Simulation summary

We ran LDA on ordered MgS₀.₂₅Se₀.₂₅Te₀.₅ in P4/mmm, #123 and found that its calculated E_gap is 0.69 eV.